Simulation summary

| Compound | Symmetry | Functional | Result |
|---|---|---|---|
| cubic perovskite magnesium metastannate | - | PET-MAD-S 1.6 (machine-learned potential) | volume of the conventional unit cell 63.04 Å³; number of atoms in the cell 5 |
| LuNbO<sub>4</sub> (lutetium orthoniobate) | P2<sub>1</sub>, No. 4 | GGA-PBEsol | volume of the unit cell (Z = 2) 137.9 Å³ |
| Ca<sub>3</sub>GaN | Pm-3m, No. 221 | rev-vdW-DF2 | volume of the unit cell (Z = 1) 113.3 Å³; volume per atom 22.66 Å³ |
| CsCoO<sub>2</sub> | Fd-3m, No. 227 | r²SCAN | cell volume V (32 atoms) 606.9 Å³ |
| AlBN<sub>2</sub> | P-4m2, No. 115 | PET-OMAD-S (machine-learned potential) | unit-cell volume 32.26 Å³; number of formula units Z 1 |
| RbCdIrH<sub>6</sub> | F-43m, No. 216 | BLYP+D3(BJ)+SOC | unit-cell volume 415.9 Å³; number of atoms in the cell 36 |
| Co<sub>2</sub>Cu<sub>3</sub>NiAl<sub>6</sub> | Pm, No. 6 | r²SCAN | conventional cell volume (Z = 1) 145.2 Å³ |
| LaMg2AsS5 | P-1 | r²SCAN+rVV10 | unit cell volume (36 atoms) 741.6 Å³ |
| Al<sub>4</sub>InP<sub>2</sub>Sb<sub>3</sub> | Imm2, No. 44 | r²SCAN | unit cell volume 531.5 Å³; number of formula units Z 2 |
| LaAgSb<sub>2</sub> | P4/nmm, No. 129 | GGA-PBEsol | cell volume 204.0 Å³; number of formula units Z 2; volume per atom 25.50 Å³ |
| Ba<sub>2</sub>Pd<sub>4</sub>AuBi<sub>3</sub> | P-4m2, No. 115 | r²SCAN+SOC | cell volume 254.9 Å³; number of formula units Z 1; volume per atom 25.49 Å³ |
| zinc blende SiGe | - | MACE-MPA-0 (machine-learned potential) | unit cell volume (8 atoms) 173.6 Å³; volume per atom 21.70 Å³ |